Calculated properties

According to r²SCAN, MgPdPtZn [I-4m2, #119] has an interband contribution to ε2 at 3 eV of 8.8 and an interband contribution to ε2 at 5 eV of 5.4.

According to r²SCAN, V2AlC (vanadium aluminum carbide) [R-3m, #166] has an interband contribution to ε2 at 3 eV of 15 and an interband contribution to ε2 at 5 eV of 11.

At the r²SCAN level, Cr2CoB2 [P4/mbm, #127] shows an interband contribution to ε2 at 3 eV of 18 and an interband contribution to ε2 at 5 eV of 10.

According to r²SCAN, Sc2MgRh4In [P4/mmm, #123] has an interband contribution to ε2 at 0.5 eV of 63, an interband contribution to ε2 at 0.75 eV of 44, an interband contribution to ε2 at 1 eV of 39, an interband contribution to ε2 at 1.25 eV of 35, an interband contribution to ε2 at 1.5 eV of 26 and an interband contribution to ε2 at 2 eV of 13.

At the r²SCAN level, SrSc2Pd9 [R-3m, #166] shows an interband contribution to ε2 at 3 eV of 14 and an interband contribution to ε2 at 5 eV of 5.5.

At the r²SCAN level, CaMg2Ge [P4/nmm, #129] shows an interband contribution to ε2 at 3 eV of 9.9 and an interband contribution to ε2 at 5 eV of 4.4.

According to r2SCAN+rVV10, Zr5P2Te4 [R-3m, #166] has an interband contribution to ε2 at 0.5 eV of 36, an interband contribution to ε2 at 0.75 eV of 38, an interband contribution to ε2 at 1 eV of 29, an interband contribution to ε2 at 1.25 eV of 24, an interband contribution to ε2 at 1.5 eV of 24 and an interband contribution to ε2 at 2 eV of 16.

At the r²SCAN level, MgZnAl4 [Pmmm, #47] shows an interband contribution to ε2 at 3 eV of 8.0 and an interband contribution to ε2 at 5 eV of 1.3.

According to r²SCAN, Ca2ZnAl [Fm-3m, #225] has an interband contribution to ε2 at 0.5 eV of 39, an interband contribution to ε2 at 0.75 eV of 11, an interband contribution to ε2 at 1 eV of 7.1, an interband contribution to ε2 at 1.25 eV of 6.5, an interband contribution to ε2 at 1.5 eV of 9.0 and an interband contribution to ε2 at 2 eV of 13.

According to r2SCAN+U, RbCr3F9 [P6/mmm, #191] has an interband contribution to ε2 at 3 eV of 0.02 and an interband contribution to ε2 at 5 eV of 0.08.

According to r²SCAN, Y3IrAl3Sn2 [P-62m, #189] has an interband contribution to ε2 at 3 eV of 18 and an interband contribution to ε2 at 5 eV of 8.5.

At the r²SCAN level, Ca2TiPt4Ge3 [P-4m2, #115] shows an interband contribution to ε2 at 0.5 eV of 62, an interband contribution to ε2 at 0.75 eV of 30, an interband contribution to ε2 at 1 eV of 21, an interband contribution to ε2 at 1.25 eV of 20, an interband contribution to ε2 at 1.5 eV of 20 and an interband contribution to ε2 at 2 eV of 18.

According to r²SCAN, BaAuZnSn2 [I-4m2, #119] has an interband contribution to ε2 at 3 eV of 15 and an interband contribution to ε2 at 5 eV of 5.6.

According to r²SCAN, Si7C [P-43m, #215] has an interband contribution to ε2 at 0.5 eV of 0.89, an interband contribution to ε2 at 0.75 eV of 1.2, an interband contribution to ε2 at 1 eV of 1.5, an interband contribution to ε2 at 1.25 eV of 1.6, an interband contribution to ε2 at 1.5 eV of 1.9 and an interband contribution to ε2 at 2 eV of 1.9.

According to r²SCAN, La3Pd12Sn [P4/mmm, #123] has an interband contribution to ε2 at 0.5 eV of 43, an interband contribution to ε2 at 0.75 eV of 24, an interband contribution to ε2 at 1 eV of 15, an interband contribution to ε2 at 1.25 eV of 14, an interband contribution to ε2 at 1.5 eV of 19 and an interband contribution to ε2 at 2 eV of 19.

According to r²SCAN, Hf2ZrSnN [Cmcm] has an interband contribution to ε2 at 3 eV of 13 and an interband contribution to ε2 at 5 eV of 8.4.